r2SCAN gives triclinic Ba24Zr5VO36 (space group No. 2) (remark: the magnetic order is undecided) a net magnetic moment μ of 0.02 μB/atom.
LDA gives Nb3Al2Mo3 (space group Immm) a DOS within ~0.2 eV of E_F of 0.555 states/eV per atom.
HSE06 gives cubic Sr2TiAlO6 (space group No. 225) (using the Sr2ZrAlO6 cell parameters) a DOS within ~0.2 eV of E_F of 0.376 states/eV per atom.
r2SCAN predicts that Sc2Pd3Zn (space group P-3m1) has a modulus of elasticity in shear of 26.5 GPa, a tensile modulus of 74.3 GPa, a Poisson's ratio σ of 0.40, a density ρ of 7.97 g/cm3, a bulk modulus B of 128 GPa and a universal anisotropy index A^U of 2.2.
r2SCAN predicts that monoclinic Ba2Pd(AsO4)2 (space group No. 12) (300 K) has a median mean free path Λ of thermal energy carriers of 22 nm, a median speed of heat-carrying phonons of 2.2 km/s and a τ_median of heat-conducting phonons of 9.0 ps.
r2SCAN gives orthorhombic MgSiAsP (space group No. 24) a high-frequency dielectric constant ε_∞ (r2SCAN) of 8.20.
r2SCAN predicts that ZrHfNbN3 (space group P3m1) (-2.25% biaxial strain in the (0001) plane, other dimensions held) has a minimum optical phonon frequency ω_min at the Γ point (imaginary modes negative) of 130.6 cm⁻¹.
r2SCAN+rVV10 gives triclinic MgMnF5(011) (space group No. 2) a surface χ (semilocal DFT) of 6.06 eV and a surface ionization potential (semilocal DFT) of 7.26 eV.